DFT results

We ran r2SCAN+rVV10 on Zn₂LaSb₂ (space group P3̄m1, #164) and found that its unscreened plasma energy of free electrons is 3.72 eV, its least unscreened plasma energy over polarisations is 1.24 eV, its lowest plasmon is 13.86 eV, its sunlight absorbed by an opaque piece is 53 %, its daylight through a 10 nm film is 27 % and its width of hyperbolic range is 0.35 eV.
When GaMgTe₃ (space group P2₁/m, #11) is calculated with r2SCAN+rVV10, the shear modulus is 13.4 GPa, the Young's modulus is 34.9 GPa, the Poisson ratio is 0.30, the density is 5.01 g/cm³, the hydrostatic bulk modulus is 27.8 GPa and the universal anisotropy index is 0.78.
We ran r2SCAN+rVV10 on UCr₂Cs₂Se₆ (space group C2/m, #12) (300 K) and found that its lattice thermal conductivity within one 100 nm grain (a) is 1.3 W/(m K), its lattice thermal conductivity within one 100 nm grain (b) is 1.2 W/(m K) and its lattice thermal conductivity within one 100 nm grain (c) is 0.65 W/(m K).
We ran r2SCAN+rVV10 with HSE06 band edges on P63/mmc InGaO3(10-10) on R-3m CuInO2(01-12) and found that its valence offset (film less substrate) is -1.70 eV and its conduction offset (film less substrate) is -0.09 eV.
When CH₂CoO₃ (space group R3̄, #148) is calculated with r2SCAN+U+rVV10 and HSE06, the strongest infrared line is 1597 cm-1, the strongest infrared line's intensity is 904 km/mol, the total infrared intensity is 3524 km/mol and the highest polar longitudinal frequency is 3644 cm-1.
When ZnMnO(PO4) (space group C2/c) is calculated with r2SCAN+U, the highest phonon frequency is 1127 cm-1, the highest longitudinal phonon frequency at gamma is 1124 cm-1, the mean phonon frequency is 443 cm-1, the Debye temperature of the mean phonon frequency is 850 K, the widest phonon gap is 150 cm-1 and the zero point energy is 82.4 meV/atom.
We ran r2SCAN with HSE06 band edges on a Mg vacancy in ordered Mg₀.₅Zn₀.₅O (space group P3m1, #156) (at the allowed chemical potentials that minimize its formation energy) and found that its formation energy with Fermi level in mid gap is 3.45 eV.
We ran r2SCAN on SnZn₁₂Au₆ (space group R3̄m, #166) and found that its mean Bader basin volume (Au) is 22.2 Å³, its mean Bader basin volume (Zn) is 14.0 Å³ and its mean Bader basin volume (Sn) is 27.9 Å³.